DFT results

Calculations on Sr₂ZnO₂Cl₂ (I4/mmm) with PBEsol yield a volume of the conventional unit cell (Z = 2) of 246.1 Å³ and a volume per atom of 17.58 Å³.
With r2SCAN, we obtain for Ba₃RhSe₅ (P2₁) a volume of the conventional unit cell (Z = 8) of 2236 Å³.
Calculations on LuNbB₄ (P6/mmm) with r2SCAN yield a volume of the conventional unit cell (Z = 1) of 59.88 Å³.
With SevenNet-0 (machine-learned potential), we obtain for HfPt₂Cu (I4/mmm) a volume of the conventional unit cell of 126.9 Å³ and a number of formula units Z of 2.
With HSE06, we obtain for CdZn₇ (Fm3̄m) a volume of the conventional unit cell of 517.8 Å³ and a number of formula units Z of 4.
Calculations on Y₂Cu₂Te (P6̄m2) with r2SCAN yield a volume of the conventional unit cell of 115.9 Å³ and a number of atoms in the cell of 5.
Calculations on Ag₄SnGe (P1) with PBEsol yield a volume of the conventional unit cell of 108.3 Å³ and a number of formula units Z of 1.
With vdW-DF2, we obtain for SnIn (Fd3̄m) a volume of the conventional unit cell of 1096 Å³ and a number of formula units Z of 16.
With PET-MAD-S 1.6 (machine-learned potential), we obtain for Mg₂AgAlS₄ (I4̄) a volume of the conventional unit cell of 351.8 Å³, a number of atoms in the cell of 16 and a volume per atom of 21.99 Å³.
Calculations on Sr2SiO4 (I4/mmm) with r2SCAN yield a volume of the conventional unit cell of 168.7 Å³ and a number of formula units Z of 2.
Calculations on V₄O₇F₅ (P1) with r2SCAN+U yield a volume of the conventional unit cell (Z = 1) of 200.5 Å³ and a volume per atom of 12.53 Å³.
With r2SCAN+rVV10, we obtain for TlAl₂O₂(AsO₄) (I4̄) a volume of the conventional unit cell of 669.2 Å³ and a number of formula units Z of 4.